compound & space group & theory & remark & result \\
\hline
BaN₂Zr & P4/nmm, no. 129 & r2SCAN + SOC & - & Seebeck tensor component S_aa at 900 K without doping -352 μV/K; thermoelectric power of the undoped crystal parallel to the c axis at 900 K 966 μV/K \\
PRuSe & P2₁/c, no. 14 & r2SCAN + SOC & The undoped crystal's own electrons and holes change the coefficient by 10 μV/K or more up to 10¹⁹ per cm³ at 600 K and up to 10²⁰ at 900 K, and the second set's often at heavier doping and lower temperature too. Those values hang on the gap, and on giving electrons and holes the same relaxation time. r2SCAN usually makes a gap too narrow. HSE06 gives these bands a gap of 0.81 eV & Seebeck coefficient S of the undoped material in its most conductive direction at 300 K 290 μV/K; Seebeck coefficient S of the undoped material in its most conductive direction at 600 K 166 μV/K; Seebeck coefficient S of the undoped material in its most conductive direction at 900 K 101 μV/K; undoped Seebeck coefficient along the second-best conducting direction at 300 K -160 μV/K; undoped Seebeck coefficient along the second-best conducting direction at 600 K -83 μV/K; undoped Seebeck coefficient along the second-best conducting direction at 900 K -22 μV/K \\